First-principles data

[hybrid DFT (HSE06)] intermetallic NbCoPb (F-43m, No. 216): unit cell volume (Z = 4) = 213.7 Å³
[DFT (r2SCAN)] intermetallic U2Pt2Sn (P42/mnm, No. 136): unit cell volume (Z = 4) = 451.0 Å³
[r²SCAN+U] CuFeCrO4 (copper iron chromium oxide) (P4122, No. 91): conventional cell volume (Z = 4) = 290.4 Å³
[DFT (r2SCAN)] intermetallic Ag5Au6Bi (Immm, No. 71): unit cell volume (24 atoms) = 441.6 Å³, volume per atom = 18.40 Å³
[DFT-PBE] MnFe2Si (manganese iron silicide) (R-3m, No. 166) (remark: doubtful): volume of the conventional unit cell (hexagonal axes, Z = 3) = 131.0 Å³
[DFT (r2SCAN)] intermetallic SrPtIn (Pnma, No. 62): cell volume V (12 atoms) = 294.0 Å³
[DFT-PBEsol] Li3N (lithium nitride) (Pm-3m, No. 221): unit cell volume = 57.16 Å³, number of formula units Z = 1, volume per atom = 14.29 Å³
[DFT-PBEsol] CaPtN (calcium platinum nitride) (P42/mmc, No. 131): unit-cell volume (Z = 2) = 98.65 Å³